Simulation summary

Within HSE06, tellurium-site iodine in InNi5Te (space group P4/mmm) (substitution level 1/4) is found to have a DOS near EF (about ±0.4 eV) of 0.424 states/eV per atom.
O6TaV2 (space group Amm2) was studied in r²SCAN+U, where its Δa/a0 in percent at a ΔV/V0 of 1% equals 0.23, its axial strain εb (%) at a volume strain of 1% equals 0.33 and its percentage lattice strain Δc/c at 1% volume dilatation equals 0.44.
Within r2SCAN, Ba7Ge(BO3)6 (space group R-3) is found to have a me* (∥ ab) of 0.69 m0 and a conduction-band effective mass along c of 0.57 m0.
Within r²SCAN+rVV10, Bi5Ga3 (space group P21/m) is found to have an atomic volume of 29.1 A^3/atom.
C11H10O2 (space group P-1) was studied in HSE06, where its calculated direct band gap equals 3.74 eV and its calculated band-gap energy (incl. SOC) equals 3.63 eV.
Ca2AgGe3 (space group Fmmm) was studied in r2SCAN, where its atomic volume equals 22.8 A^3/atom.
Cu4HfSn (space group F-43m) was studied in r2SCAN, where its plasma energy equals 3.95 eV, its rms Fermi velocity ⟨v_F²⟩^(1/2) equals 3.53 ×10⁵ m/s and its product of resistivity and mean free path equals 12.0 ×10⁻¹⁶ Ω m².
Co3Pd4RuSi4 (space group I-42m) was studied in r2SCAN, where its atomic volume equals 13.1 A^3/atom.
BaMoO6Pd (space group P312) (temp. 300 K) was studied in r2SCAN, where its third-order anharmonic force in classically sampled thermal configurations as a percent of the harmonic force equals 16, its four-phonon scattering as a percentage of all scattering of heat-carrying phonons equals 8 and its tunnelling contribution as a percentage of thermal conductivity equals 8.
CuGaO4Sn2 (space group C2/m) was studied in PBEsol (remark: doubtful), where its ε(0) equals 22.1.
CrITe (space group Pmmn) was studied in HSE06, where its calculated band gap equals 0.00 eV.
Within strained cells' levels (r²SCAN, without spin-orbit coupling), rock-salt InN is found to have a deformation potential constant for holes of 1.6 eV.
Within r2SCAN, GaO3Y (space group C2/c) is found to have a Pugh's ratio B/G of 2.56, a P-wave velocity VP of 6.05 km s⁻¹, a shear sound velocity of 3.07 km s⁻¹, a Debye velocity of 3.44 km s⁻¹, a Debye temperature of 432 K and a κph,min of 1.2 W/m-K.
Within r2SCAN, CuMnO6Te (space group P42nm) is found to have a N(EF) including spin-orbit coupling of 0.16 per eV per atom.
Within HSE06, Ca4IrO6 (space group R-3c) is found to have a me* of 3.40 m0.
a largely disordered CdLa gate electrode on a-ZrO2 was studied in r2SCAN (remark: a learned potential made the glass; this method failed its lab check), where its effective work function (EWF) equals 3.477 eV.